DFT results

1. CoBr2Cl [Cmcm, orthorhombic]: PET-OMat-S (machine-learned potential) (remark: doubtful: it includes the strain energy of another functional's geometry) alloy formation enthalpy from the P63/mcm parent compounds CoCl3 and CoBr3 -3.136 meV/atom